First-principles data

Calculations on lithium hafnium sulfide (LiHf<sub>2</sub>S<sub>4</sub>) (space group C2/m) with DFT (r2SCAN) yield a calculated band gap with spin-orbit coupling of 0.00 eV.
With DFT (r2SCAN), we obtain for Zr2H3S2 (space group R3m) (spin-orbit: if heavy) a logarithmic mean energy of the phonons that couple of 23.4 meV, a London penetration depth without defects in r2SCAN, with any correction for spin-orbit coupling of 104 nm, a coherence length without defects in r2SCAN, with any correction for spin-orbit coupling of 5 nm, a spread of the superconducting gap over the Fermi surface in r2SCAN, with any correction for spin-orbit coupling of 52 % and a product of λ and the phonons' mean square energy in r2SCAN, with any correction for spin-orbit coupling of 2195 meV².
Calculations on Sr3Rh4Zn2 (space group C2/m) with DFT (r2SCAN) yield a plasma frequency of 2.35 eV, a rms Fermi velocity of 2.77 ×10⁵ m/s, a resistivity times mean free path of 28.1 ×10⁻¹⁶ Ω m², a lowest plasma frequency of 1.68 eV, a highest plasma frequency of 3.03 eV and a resistivity times mean free path along best axis of 16.0 ×10⁻¹⁶ Ω m².
Calculations on the (100) surface of ScZr2 (space group Cmcm) (ending in Sc over Zr and, on the other side, ending in Zr over Zr) with DFT (r2SCAN) yield a mean surface energy of 1.51 J/m² and a mean tensile surface stress averaged over directions of 2.3 N/m.
With DFT (r2SCAN), we obtain for GaTiSbO<sub>6</sub> (space group P4<sub>2</sub>nm) a quadrupole coupling size (Ti) of 14.3 MHz, a highest NQR line (Ti) of 2.92 MHz, a field gradient Vzz (Sb) of -4.50 ×10²¹ V/m², a field gradient's asymmetry (Sb) of 0.20, a quadrupole coupling size (Sb) of 59.1 MHz and a highest NQR line (Sb) of 17.6 MHz.
With HSE06 with spin–orbit coupling, we obtain for barium copper zirconium sulfide (Ba<sub>2</sub>Cu<sub>2</sub>ZrS<sub>5</sub>) (space group C2/m) a undoped Seebeck coefficient with scattering by density of states (600 K) of -237 μV/K and a undoped Seebeck coefficient with scattering by density of states (900 K) of -244 μV/K.
Calculations on barium platinum titanium oxide (Ba<sub>4</sub>PtTi<sub>2</sub>O<sub>10</sub>) (space group Cmce) with DFT (r2SCAN) yield an electron Frohlich coupling of 5.05, an electron polaron binding of 270 meV and a mean longitudinal polar phonon of 50 meV.
With r2SCAN+rVV10 and r2SCAN, we obtain for yttrium indium selenide (YInSe<sub>3</sub>) (space group P3m1) an elastic constant (C11) of 79.1 GPa, an elastic constant (C12) of 30.2 GPa, an elastic constant (C13) of 19.9 GPa, an elastic constant (C33) of 42.5 GPa, an elastic constant (C44) of 12.4 GPa and an elastic constant (C14) of 5.8 GPa.